Computed values

LiNbO2 (P63/mmc), W substituting for Nb, 1 in 8 by PBEsol -> energy of substitution 3.39 eV
orthorhombic Ni2In intermetallic (Cmcm, No. 63), +1.5% uniaxial strain along [100] by LDA -> electronic density of states near the Fermi level (within about 0.2 eV) 0.713 states/eV per atom
tetragonal W4Mo3 intermetallic (I4/mmm, No. 139) by r²SCAN -> formation energy 0.00 eV/atom
monoclinic CdNi7Ge12O32 (Cm, No. 8) by r²SCAN+U (remark: the magnetic order is undecided) -> magnetic moment per atom 0.04 μB per atom
Sc2Mg2Au3 (R-3m) by r²SCAN -> per-atom electron population of the occupied Sc(3d) states 1.9, DOS-weighted average of E − EF over occupied Sc 3d states -2.04 eV, per-atom electron population of the occupied Au(5d) states 9.7, DOS-weighted average of E − EF over occupied Au 5d states -5.16 eV
orthorhombic GaIn5As3Sb3 (Pmm2, No. 25) by SCAN0 (remark: doubtful) -> calculated band-gap energy 0.21 eV
tetragonal nickel aluminum silicide Ni4Al3Si (P4/mmm, No. 123) by r²SCAN -> EFG Vzz (Si) -0.82 ×10²¹ V/m², EFG asymmetry (Si) 0.00
tetragonal lanthanum thorium oxide La2Th2O7 (P-4m2, No. 115) by r²SCAN -> E_hull 61 meV per atom, crystal binding energy relative to isolated atoms 7.50 eV/atom, D_calc 7.85 g/cm³, DFT+SOC formation energy -3.900 eV/atom
Sc2Ni4AlSi3 (P-4m2), +3.38% shear strain between [110] and [001] by PBEsol -> electronic density of states near the Fermi level (within about 0.2 eV) 0.572 states/eV per atom, strain energy 3.327 meV per atom, stress in shear 2.269 GPa
TiIrRh2 (P4/mmm) by PET-MAD-S 1.6 (machine-learned potential) -> TiIr3–TiRh3 mixing energy (Pm-3m endmembers as reference) -5.820 meV per atom
tetragonal titanium zinc antimonide TiZnSb (P4/nmm, No. 129) by r²SCAN -> logarithmic volume derivative of the magnetic moment 4.05, modulus of hydrostatic compression 86.8 GPa
orthorhombic zirconium molybdate (Pmn2_1, No. 31), (110) surface, top layer O, then O, O and Mo by r²SCAN -> E_surf 0.56 J m-2
orthorhombic zirconium diarsenide (Pnma, No. 62) by r²SCAN -> Tc assuming an effective Coulomb repulsion μ* of 0.10 0.00 K, Tc assuming an effective Coulomb repulsion μ* of 0.16 0.00 K
Zr4MnRh3 (P4/mmm) by r²SCAN (remark: metallic, and in good metals electrons carry most of the heat) -> ratio of bulk to shear moduli (K/G) 3.37, longitudinal sound velocity vL 4.81 km s⁻¹, transverse elastic wave velocity vt 2.22 km s⁻¹, average elastic wave velocity vm 2.50 km s⁻¹, Debye temperature 285 K, glass limit of κ_lat 0.75 W m⁻¹ K⁻¹
rhombohedral tin selenohypodiphosphate (R-3, No. 148), temperature: 600, bands: hse06, carriers: holes, doping: 19 by strained cells' levels (r²SCAN, without spin-orbit coupling) -> hole deformation potential 2.2 eV
triclinic FeSi4P4 (P1, No. 1), missing phosphorus atom, site 1a at 0.76 0.64 0.56, in the growth that favours it most by r²SCAN with HSE06 band edges (remark: further charges may be stable) -> charge-state +1 formation energy (EF at the VB maximum) 1.67 eV, charge-state 0 formation energy (EF at the VB maximum) 2.96 eV, charge-state -1 formation energy (EF at the VB maximum) 4.41 eV, charge-state -2 formation energy (EF at the VB maximum) 6.14 eV, charge-state -3 formation energy (EF at the VB maximum) 8.16 eV